{"formula": "Sr2Zn7", "sg": "R-3m", "xc": "r2SCAN meta-GGA", "σ_abs/V for a small spherical nanoparticle in water at λ = 400–700 nm [μm²/μm³]": 17, "σ_abs/V for a small spherical nanoparticle in water at λ = 700–1350 nm [μm²/μm³]": 3.7}
{"formula": "Mg2CdZn5O8", "sg": "P3m1", "case": "neutral Zn interstitial, 48-atom cell", "xc": "HSE06 hybrid DFT", "largest displacement magnitude among host-lattice atoms [angstrom]": 1.881}
{"formula": "PbIrBr6", "sg": "C2/m", "xc": "r²SCAN+rVV10", "Pb 6s PDOS per atom integrated over occupied states": 1.9, "barycentre of the filled part of the Pb 6s band referenced to the Fermi energy [eV]": -7.18, "Pb 6p PDOS per atom integrated over occupied states": 1.4, "Ir 5d PDOS per atom integrated over occupied states": 7.5, "barycentre of the filled part of the Ir 5d band referenced to the Fermi energy [eV]": -2.66, "Br 4p PDOS per atom integrated over occupied states": 5.2}
{"formula": "VRu2Zn", "sg": "Fm-3m", "case": "neutral zinc-on-vanadium antisite, 32-site supercell", "xc": "r2SCAN meta-GGA", "average nearest-neighbor outward relaxation at the defect site [angstrom]": 0.007, "largest displacement magnitude among host-lattice atoms [angstrom]": 0.007}
{"formula": "LuCoGaO4", "sg": "Cm", "case": "under 3 GPa pressure", "xc": "DFT (PBEsol)", "highest spin magnetic moment among all atomic sites [μ_B]": 2.295}
{"formula": "NaLi2V3O6", "sg": "Cm", "xc": "DFT (PBEsol)", "remark": "doubtful", "static relative permittivity": 14.8}
{"formula": "Hg3Zn3Se4S2", "sg": "Fdd2", "xc": "r2SCAN meta-GGA", "electronic contribution to the dielectric constant from r2SCAN": 8.23}
{"formula": "glassy SnO2-Ga2O3 (molar ratio 83:17)", "xc": "r²SCAN+rVV10", "remark": "a learned potential made the glass", "specific heat capacity in the harmonic approximation at 100 K [kJ/(kg K)]": 0.163, "specific heat capacity in the harmonic approximation at 150 K [kJ/(kg K)]": 0.246, "specific heat capacity in the harmonic approximation at 200 K [kJ/(kg K)]": 0.311, "specific heat capacity in the harmonic approximation at 250 K [kJ/(kg K)]": 0.361, "specific heat capacity in the harmonic approximation at room temperature [kJ/(kg K)]": 0.397, "specific heat capacity in the harmonic approximation at 400 K [kJ/(kg K)]": 0.444}
{"formula": "RbK2NpCl6", "sg": "P21/c", "case": "recoil-free γ-ray resonance absorption by neptunium-237", "xc": "r2SCAN meta-GGA", "Np isomer shift relative to NpAl2 [mm/s]": 30}
{"formula": "K2TlGaO4", "sg": "I-4", "xc": "r2SCAN meta-GGA", "V/N [Å³ per atom]": 16.9}
{"formula": "ScInSeS", "sg": "R3m", "xc": "r2SCAN meta-GGA", "remark": "signs depend on the cell's orientation", "r33 [pm/V]": 22.6, "r22 [pm/V]": -5.58, "r13 [pm/V]": 2.29, "r51 [pm/V]": -1.20}
{"formula": "CrCo2Ir", "sg": "Cmcm", "xc": "r²SCAN + SOC", "spin-only magnetisation [T]": 0.23}
{"formula": "Mn6CoOs2", "sg": "C2/m", "xc": "r2SCAN meta-GGA", "shear modulus [GPa]": 72, "Young modulus [GPa]": 186}
{"formula": "Ba2SiS4", "sg": "P21/c", "xc": "r²SCAN+rVV10", "V/N [Å³ per atom]": 26.6}
{"formula": "La2MgZrO6", "sg": "P21/c", "xc": "r2SCAN meta-GGA", "square root of the a-axis mean-square displacement of Zr at 298 K [angstrom]": 0.061, "rms displacement u_rms of Zr along [010] at T = 298 K [angstrom]": 0.061, "r.m.s. amplitude of thermal vibration of Zr along the c-axis at T = 298 K [angstrom]": 0.061, "square root of the a-axis mean-square displacement of O at 298 K [angstrom]": 0.083, "rms displacement u_rms of O along [010] at T = 298 K [angstrom]": 0.086, "r.m.s. amplitude of thermal vibration of O along the c-axis at T = 298 K [angstrom]": 0.085}
{"formula": "YMgAl", "sg": "P-62m", "case": "holes", "xc": "r²SCAN + SOC", "remark": "The undoped crystal's own electrons and holes change the coefficient by 10 μV/K or more up to 10²¹ per cm³ at 300 K, up to 10²¹ at 600 K and up to 10²¹ at 900 K, and the second set's often at heavier doping and lower temperature too. Those values, of which some even have their sign reversed, hang on the overlap, and on giving electrons and holes the same relaxation time. r2SCAN can close a real gap. HSE06 gives these bands no gap", "thermopower at 600 K for a doping level of 1e+18 cm⁻³ [μV/K]": -26, "thermopower at 600 K for a doping level of 1e+19 cm⁻³ [μV/K]": -26, "thermopower at 600 K for a doping level of 1e+20 cm⁻³ [μV/K]": -23, "thermopower at 600 K for a doping level of 1e+21 cm⁻³ [μV/K]": 25}
{"formula": "Ti3ZnN", "sg": "P63/mmc", "xc": "PET-OMAD-S (machine-learned potential)", "B0 [GPa]": 136}
{"formula": "Hg8ZnTe9", "sg": "C2", "xc": "r²SCAN+rVV10", "magnetic moment [μ_B/atom]": 0.00}
{"formula": "La2Rh4NiPdB2", "sg": "I4/mmm", "xc": "rev-vdW-DF2", "remark": "doubtful: it includes the strain energy of another functional's geometry", "formation energy from the elements [eV/atom]": -0.66}
{"formula": "Y5Au4Al", "sg": "P4/mmm", "xc": "r2SCAN meta-GGA", "Fermi-level density of states [per eV per atom]": 0.53}
{"formula": "Sr6TiO8", "sg": "Fm-3m", "case": "holes", "xc": "r²SCAN + SOC", "maximum power factor divided by relaxation time at room temperature [×10¹⁰ W/(m K² s)]": 35, "maximum power factor divided by relaxation time at 600 K [×10¹⁰ W/(m K² s)]": 50, "maximum power factor divided by relaxation time at 900 K [×10¹⁰ W/(m K² s)]": 51}
{"formula": "La3SnN", "sg": "Pm-3m", "xc": "r²SCAN+rVV10", "shear modulus [GPa]": 46.0, "Young modulus [GPa]": 115, "Poisson ratio": 0.25, "theoretical density [g cm⁻³]": 6.92, "K [GPa]": 76.9, "universal anisotropy index A^U": 0.08}
{"formula": "CuAsO3", "sg": "R-3", "case": "holes", "xc": "HSE06 + SOC", "remark": "The holes are so heavy that they may hop rather than move in bands, which the calculation assumes", "thermopower at 600 K for a doping level of 1e+18 cm⁻³ [μV/K]": 366, "thermopower at 600 K for a doping level of 1e+19 cm⁻³ [μV/K]": 664, "thermopower at 600 K for a doping level of 1e+20 cm⁻³ [μV/K]": 473, "thermopower at 600 K for a doping level of 1e+21 cm⁻³ [μV/K]": 274}
{"formula": "BaPd(010)/BaSiF6(10-10)", "xc": "r²SCAN+rVV10", "minimum atom–atom distance between film and substrate [angstrom]": 2.79, "potential step due to the interface dipole [eV]": 0.10}
{"formula": "YTiFe11C", "sg": "Imm2", "xc": "r²SCAN + SOC", "magnetocrystalline anisotropy K [MJ/m³]": 0.52, "magnetocrystalline anisotropy (MCA) [meV per magnetic atom]": 0.053, "magnetocrystalline anisotropy field μ₀H_A [T]": 0.80, "hardness parameter κ": 0.49, "theoretical limit of the magnetic energy product (BH)_max [kJ/m³]": 534, "spin-only magnetisation [T]": 1.64}
{"formula": "double perovskite barium indium tantalate", "case": "barium monovacancy, under the most favorable growth conditions for the defect", "xc": "r²SCAN with HSE06 band edges", "remark": "further charges may be stable", "defect formation enthalpy with the Fermi energy at midgap [eV]": -0.34}
{"formula": "Ga2SiS", "sg": "I-42d", "case": "S on Ga's site", "xc": "HSE06 hybrid DFT", "transition level ε(+/0) measured from the VBM [eV]": 0.18, "transition level ε(+/0) measured down from the CBM [eV]": 1.93, "transition level ε(0/-) measured from the VBM [eV]": 0.53, "transition level ε(0/-) measured down from the CBM [eV]": 1.59}
{"formula": "AgMg2AlS4", "sg": "I-42m", "case": "neutral silver monovacancy, in the silver-rich limit", "xc": "r2SCAN meta-GGA", "ΔEf without atomic relaxation [eV]": 1.80}
{"formula": "Fr2GeTe3O12", "sg": "R-3m", "xc": "HSE06 hybrid DFT", "calculated bandgap [eV]": 2.20}
{"formula": "Ti4RhPd", "sg": "P4/mmm", "case": "(001) plane strained biaxially by -2%", "xc": "DFT (PBEsol)", "lowest optical-branch frequency at the BZ center (negative for an imaginary mode) [cm^-1]": 102.5}
{"formula": "rocksaline MgMoN2", "case": "holes", "xc": "r²SCAN + SOC", "remark": "The undoped crystal's own electrons and holes change the coefficient by 10 μV/K or more up to 10¹⁸ per cm³ at 900 K, and the second set's often at heavier doping and lower temperature too. Those values hang on the gap, and on giving electrons and holes the same relaxation time. r2SCAN usually makes a gap too narrow. HSE06 gives these bands a gap of 1.24 eV", "thermopower at 600 K for a doping level of 1e+18 cm⁻³ [μV/K]": 494, "thermopower at 600 K for a doping level of 1e+19 cm⁻³ [μV/K]": 299, "thermopower at 600 K for a doping level of 1e+20 cm⁻³ [μV/K]": 127}
{"formula": "La3YBi4", "sg": "Cmmm", "xc": "r²SCAN+rVV10", "B0 [GPa]": 54}